AlVO4 [#12]
functional: r2SCAN+rVV10
cell volume V (Z = 4): 252.9 Å³
volume per atom: 10.54 Å³

SrIr2P2 [#154]
functional: DFT-PBEsol
cell volume V (15 atoms): 274.0 Å³

SnCSi6 [#111]
functional: DFT (LDA)
cell volume V (8 atoms): 145.1 Å³
volume per atom: 18.13 Å³

Zn2PCl [#156]
functional: PBE+D3
cell volume V: 89.29 Å³
number of atoms in the cell: 4

Sr3MoO6 [#12]
functional: PET-MAD-S 1.6 (machine-learned potential)
cell volume V (Z = 2): 295.8 Å³
volume per atom: 14.79 Å³

MnFeCoAl [#216]
functional: DFT-r2SCAN
cell volume V: 190.7 Å³
number of atoms in the cell: 16
volume per atom: 11.92 Å³

V4ZnCuC2 [#187]
functional: WC
cell volume V (8 atoms): 92.02 Å³

TiMoN2 [#25]
functional: DFT-PBEsol
cell volume V: 38.80 Å³
number of atoms in the cell: 4
volume per atom: 9.700 Å³

Rh2PtIn [I4/mmm]
functional: DFT-r2SCAN
cell volume V: 124.0 Å³
number of formula units Z: 2

BaZrO3 [#140]
functional: DFT-PBE
cell volume V (Z = 4): 301.7 Å³
volume per atom: 15.09 Å³

Ni2PtAl3 [#156]
functional: HSE03
cell volume V: 80.94 Å³
number of formula units Z: 1

RbSnInBr2Cl4 [C2]
functional: DFT-HSE06
cell volume V: 652.9 Å³
number of formula units Z: 2

SeO2 [#19]
functional: DFT (LDA)
cell volume V: 155.4 Å³
number of formula units Z: 4

HfWO5 [#107]
functional: PET-OMat-S (machine-learned potential)
cell volume V (14 atoms): 277.1 Å³

Fe2NBr2 [#139]
functional: r2SCAN+rVV10
cell volume V: 191.9 Å³
number of atoms in the cell: 10
volume per atom: 19.19 Å³

HfZn3 [#221]
functional: r2SCAN+rVV10
cell volume V (4 atoms): 63.05 Å³